{"compound": "Cu1 Ga2 Ti1", "space_group": "P4/mmm, no. 123", "system": "(001) slab, 2 Ga termination above TiCu", "method": "r²SCAN", "work function [eV]": 4.73}
{"compound": "Ag2 Mg10 Y1", "space_group": "Fmmm, no. 69", "system": "(010) slab, 2 Mg termination above 2 Mg and 2 Ag", "method": "r²SCAN", "work function [eV]": 3.53}
{"compound": "Al1 Fe3", "space_group": "Fm3̄m, no. 225", "system": "(311) slab", "method": "r²SCAN", "work function [eV]": 3.96}
{"compound": "V2SnPt2Se10", "space_group": "Cm", "system": "sheet, 1 layer", "method": "rVV10", "work function [eV]": 5.52}
{"compound": "Co2 Fe8 Ga1", "space_group": "C2/m, no. 12", "system": "(201̄) slab", "method": "r²SCAN", "work function [eV]": 4.59}
{"compound": "Ge1 Pd2 Y1", "space_group": "Pnma, no. 62", "system": "(100) slab, Y termination above Ge", "method": "r²SCAN", "work function [eV]": 2.93}
{"compound": "FeCoGe4", "space_group": "Cmmm", "system": "(110) surface, ending in half a plane of Co over Ge", "method": "r²SCAN", "work function [eV]": 4.02}
{"compound": "Mo2 V7", "space_group": "C2/m, no. 12", "system": "(100) slab, 9.0 Å thin film", "method": "r2SCAN+rVV10", "work function [eV]": 3.93}
{"compound": "Co6 Fe1 Ni2", "system": "(001)-cut slab, thickness: approx. 10 Å, indexing: ordered cell, substitution: Mn for outermost Co", "method": "HSE06", "remark": "doubtful", "work function [eV]": 4.01}
{"compound": "Cu2 Ga1 Lu1", "space_group": "P6₃/mmc, no. 194", "system": "(101̄3) slab", "method": "r²SCAN", "work function [eV]": 3.84}
{"compound": "Al2 Ti3 Zn1", "space_group": "P4/mmm, no. 123", "system": "(101) slab, 10.8 Å thin film", "method": "vdW-DF-cx", "work function [eV]": 4.01}
{"compound": "La1 Mg1 Ru1", "space_group": "P6̄2m, no. 189", "system": "(101̄0) slab, 18.8 Å thin film", "method": "PBEsol", "work function [eV]": 2.89}